DFT results

Compound  Space group  Method  Result
monoclinic O6 Pu1 Sr2 Y1  P21/c  r²SCAN+U  volume of the conventional unit cell 304.0 Å³; number of atoms in the cell 20
ZrVNb6  Amm2  r2SCAN meta-GGA  conventional cell volume 287.9 Å³; number of formula units Z 2
monoclinic F4 Li1 O1 V1  P21/c  r2SCAN meta-GGA  unit cell volume 313.9 Å³; number of atoms in the cell 28
tetragonal F6 K1 Mo1 Pd1  P4/nmm  r²SCAN+U  unit-cell volume 299.0 Å³; number of atoms in the cell 18
NbMoTe4  P-3m1  rev-vdW-DF2  cell volume V 311.1 Å³; number of formula units Z 2
Zr6TiIn  P4/mmm  r2SCAN meta-GGA  unit-cell volume (Z = 1) 177.8 Å³; volume per atom 22.23 Å³
monoclinic ordered MgGe0.5Si0.5N2  Pc  PET-OMAD-S (machine-learned potential)  cell volume V (16 atoms) 179.5 Å³
Cd3Bi2S2Cl8  C2/m  DFT-LDA  unit cell volume (30 atoms) 717.2 Å³
MoCrB2  Amm2  HISS  unit cell volume 72.48 Å³; number of atoms in the cell 8
orthorhombic K4 Pb1 Sn1 Zn2  Amm2  r2SCAN meta-GGA  unit cell volume (Z = 2) 570.1 Å³
cubic Ba3 Mo1 O6  Fm-3m  DFT (PBE)  volume of the conventional unit cell 703.2 Å³; number of formula units Z 4
full-Heusler VCo2Si  -  SevenNet-0 (machine-learned potential)  conventional cell volume (16 atoms) 182.5 Å³
tetragonal Ti2 V1 W3  P4/mmm  vdW-DF3-opt2  unit-cell volume 91.59 Å³; number of atoms in the cell 6; volume per atom 15.26 Å³
orthorhombic Ba1 O3 Sr3  Ima2  r2SCAN meta-GGA  cell volume V (Z = 4) 778.3 Å³
CuAu-ordered InGaSb2  P-4m2  r²SCAN+rVV10  unit cell volume (4 atoms) 126.2 Å³
monoclinic Au1 Ir1 Sr6  C2/m  r²SCAN+rVV10  conventional cell volume (16 atoms) 687.7 Å³
triclinic Ag7 Ga7 Mo1 S12 Te4 Zn1  P1  r2SCAN meta-GGA  conventional cell volume (32 atoms) 745.3 Å³; volume per atom 23.29 Å³
hexagonal B2 La1 Ru3  P6/mmm  PET-MAD-S 1.6 (machine-learned potential)  unit-cell volume 81.89 Å³; number of atoms in the cell 6; volume per atom 13.65 Å³
tetragonal Cs1 Fe1 Sb1  P4/nmm  DFT (PBEsol)  unit cell volume (Z = 2) 218.9 Å³
orthorhombic Al6 As1 P5  C222  GFN1-xTB (tight binding)  unit cell volume 514.8 Å³; number of formula units Z 2; volume per atom 21.45 Å³
tetragonal Co2 Si2 Zr1  I4/mmm  PET-OMAD-S (machine-learned potential)  volume of the conventional unit cell 131.4 Å³; number of formula units Z 2
Co  Fm-3m  r2SCAN meta-GGA  unit-cell volume (4 atoms) 43.27 Å³
orthorhombic Au1 Bi1 O6 Sc2  Cmmm  r²SCAN+rVV10  volume of the unit cell 260.4 Å³; number of formula units Z 2; volume per atom 13.02 Å³
hexagonal Co1 Pu1 Sn1  P-62m  r2SCAN meta-GGA  volume of the unit cell (Z = 3) 181.6 Å³